DFT results

Calculations on a V_{Pb} center in Pb2ZrTiO6 (space group R3m) (site 3a: 0 0 0) with DD-RSH-CAM yield a (2+/+) level relative to the valence band maximum of 0.49 eV, a (2+/+) level's depth below the conduction band minimum of 3.87 eV, a (+/2−) level relative to the valence band maximum of 0.84 eV and a (+/2−) level's depth below the conduction band minimum of 3.52 eV. Calculations on a H_{i} center in Rb2Hg2SnTe4 (space group C2/m) with r2SCAN+rVV10 with HSE06 band edges yield a (+/−) level relative to the valence band maximum of 0.58 eV and a (+/−) level's depth below the conduction band minimum of 0.16 eV.